Crystal	Symmetry	System	Theory	Remark	Result
Cl2 Cs1 O3 Se1 Tm1	P21/c, No. 14	-	DFT-HSE06	4f levels left out	calculated band gap 5.98 eV
Co1 Mg6 O8 Zn1	P4/mmm, No. 123	-	DFT-r2SCAN	-	Neel temperature 171 K; mean field temperature 352 K; Curie Weiss temperature -339 K; magnon bandwidth 65 meV; fastest magnon speed 29 km/s; slowest magnon speed 4.4 km/s
Ag1 Te2 Tm1	P-3m1, No. 164	-	r²SCAN+rVV10	4f levels left out	calculated least direct gap 1.46 eV; calculated band gap with spin-orbit coupling 0.58 eV; calculated least direct gap with spin-orbit coupling 1.29 eV
CuIn4MnSe8	R3m	-	PET-OMat-S (machine-learned potential)	-	energy of formation -0.45 eV/atom
NaBaTa2O6	P4/mmm	-	DFT-PBEsol	-	elastic constant C33 418.3 GPa; elastic constant C44 83.28 GPa; Poisson's ratio (Hill average) 0.268; longitudinal speed of sound in a polycrystal 6.601 km/s; transverse speed of sound in a polycrystal 3.715 km/s; elastic Debye temperature 524.4 K
Be1 K2 Mg1 P2	Ibam, No. 72	-	r²SCAN+rVV10	-	energy above hull 78 meV/atom; cohesive energy 3.06 eV/atom; density 2.20 g/cm³
Mg1 Mn1 O2	P21/m, No. 11	-	r²SCAN+U	-	bulk modulus 162 GPa
α-quartz SiO2	P3221, No. 154	Zr–N complex (Zr_Si–N_O)	DFT-HSE06	-	net spin moment (charge +2) 1 μB; net spin moment (charge +1) 0 μB; net spin moment (charge 0) 1 μB; net spin moment (charge -1) 0 μB
TiPdGe	P-62m	-	HSEsol	-	calculated band gap 0.00 eV
Hf23WO6	C2	-	DFT-HSE06	-	density of states within about 0.4 eV of the Fermi level 0.417 states/eV per atom
RhB	Pnma	-	DFT-r2SCAN	-	states at the Fermi level 0.098 per eV per atom
As1 In2 Sb1	P-4m2, No. 115	-	r²SCAN+D3(BJ)	-	energy of formation -0.27 eV/atom
Hf3Pd4P4	Pm	-	DFT-r2SCAN	-	density 9.88 g/cm³; energy above competing phases 10 meV/atom; cohesive energy 5.46 eV/atom; states at Fermi level 0.09 per eV per atom
CuGaS2 (110)/AlP (110) heterojunction	-	-	DFT-HSE06	-	valence offset (film less substrate) 0.24 eV
Cl4 Cs1 F2 Sb1	P42/m, No. 84	-	r²SCAN+rVV10	-	distance to the next valence band 0.00 eV
LiP5	Pna21	-	DFT-r2SCAN	-	energy above hull 13 meV/atom; cohesive energy 3.34 eV/atom; density 2.32 g/cm³